triclinic C14H17NO3 (P-1) | r2SCAN+rVV10 | shortest H–N distance 1.01 Å | shortest H–O distance 1.01 Å | shortest C–H distance 1.08 Å | shortest C–O distance 1.23 Å | NN C–C separation 1.34 Å
orthorhombic La2BiTe (Cmme), -0.75% biaxial strain in the (001) plane | optB88-vdW | average DOS within approximately ±0.4 eV of the Fermi level 0.557 states/eV per atom
tetragonal Ag2MgO4 (I41/a) | DFT-r2SCAN (remark: has imaginary modes) | electronic contribution to the dielectric constant 8.56 | optical refractive index 2.92 | n_max − n_min 0.535 | reflectance R (hν < Eg) 0.241 | electronic polarizability volume 13.6 Å³ per formula unit | highest polar longitudinal optical phonon frequency 650 1/cm
defect chalcopyrite CdGa2Te4 | r2SCAN+rVV10 | lattice thermal conductivity along the most conductive direction at 300 K (BTE, r2SCAN) 3.84 W/(m·K)
orthorhombic Bi2MgO5 (Pbca) | DFT-r2SCAN | electron effective mass me* along the c direction 0.43 m_0 | electron effective mass along the a axis 0.47 m_0 | effective mass of electrons along the crystallographic b axis 0.51 m_0
trigonal RbGaSiO4 (P31c) | DFT-r2SCAN | electron band mass 0.47 m_0
orthorhombic Ni5Rh6Ga (Immm) | DFT-r2SCAN | number of electrons in occupied 4p states per Ga atom 2.3 | occupied Ga 4p band centre relative to EF -4.07 eV
Er4Fe2NiCuC4 (P42/mmc) | DFT-r2SCAN | ΔHf -0.39 eV atom⁻¹
monoclinic SrLa5Bi6 (C2/m) | r2SCAN+rVV10 | g(EF) 0.39 per eV per atom
film of tetragonal CoPt(101) on hexagonal molybdenum disulfide (0001) | r2SCAN+rVV10 (remark: this method failed a lab check: work of separation) | ideal work of separation 1.23 J m-2
hexagonal TiVIr6 (P-6m2), at 20 GPa | DFT (LDA) | average volume per atom 13.0 Å^3/atom
trigonal Ba3MnSb2O9 (P-3m1), at 600 K | r2SCAN+U | frequency at 50% cumulative lattice thermal conductivity 63 1/cm | frequency at 90% cumulative lattice thermal conductivity 286 1/cm